Simulation summary

Within r²SCAN+rVV10, NaFeS2 in C2/m is found to have a maximum spin moment within an atomic sphere of 3.18 μ_B. Ca3Ag2Au2 in Cmmm was studied in r²SCAN, where its R at λ = 450 nm equals 57 %, its R at λ = 550 nm equals 58 %, its R at λ = 633 nm equals 61 % and its R at λ = 650 nm equals 63 %. Within r²SCAN, LaMgRhIn3 in Pmma is found to have a nearest-neighbour Mg–Rh distance of 2.60 Å, a nearest-neighbour Rh–In distance of 2.81 Å and a nearest-neighbour La–Rh distance of 2.96 Å. Within r²SCAN, a-Sr2Ta2O7 on 4H-SiC (remark: a learned potential made the glass) is found to have a density of the dielectric of 5.97 g/cm3 and an insulator's high-frequency relative permittivity ε∞ of 3.29. CaMn(HAsO4)2·2H2O in P-1 was studied in r²SCAN+U+rVV10, where its incompressibility equals 50 GPa. A neodymium self-interstitial in orthorhombic perovskite NdLuO3 was studied in r²SCAN, against HSE06's band edges (remark: 4f levels left out), where its donor ionization energy equals 1.73 eV, its energy of the defect's acceptor level (E_VBM = 0) equals 4.51 eV and its depth of the deepest CTL from the closest band edge equals 2.42 eV. Pt2AgGa2 in P-3m1 was studied in HISS, where its wavenumber of the lowest-lying optical phonon at the Brillouin zone centre (negative if imaginary) equals 73.32 cm^-1. Within DFT-LDA, SrPd3Au2 in P6/mmm is found to have a R(589 nm) of 58.23 %, a refractive index at 589 nm of 2.541, an optical extinction coefficient at a wavelength of 589 nm of 3.434, a refractive index at 193 nm of 1.145 and an optical extinction coefficient at a wavelength of 193 nm of 1.398.